Formula	Symmetry	Theory	Result
KBrCl2	R-3m	LDA	unit-cell volume (hexagonal axes, 12 atoms) 443.3 Å³; volume per atom 36.94 Å³
La4InGe3	Pmm2	r2SCAN	unit-cell volume (Z = 1) 228.1 Å³
Sr2CaNP	Imma	r2SCAN	unit-cell volume (20 atoms) 481.9 Å³; volume per atom 24.09 Å³
ordered Ga2SnTe0.5S0.5	I-4	r2SCAN	unit-cell volume 438.4 Å³; number of atoms in the cell 16